DFT results

When Tl6WO12 [R-3] is calculated with r2SCAN, the volume of the conventional unit cell (hexagonal axes) is 780.6 Å³ and the number of formula units Z is 3. When Ag8SiGe3S12 [P1] is calculated with r2SCAN, the unit cell volume is 527.6 Å³, the number of formula units Z is 1 and the volume per atom is 21.98 Å³. When K3Br2ClF6 [C2/m] is calculated with PBEsol, the unit cell volume (24 atoms) is 552.0 Å³. When In2GaSb3 [C222] is calculated with PBE, the conventional cell volume (Z = 4) is 822.5 Å³.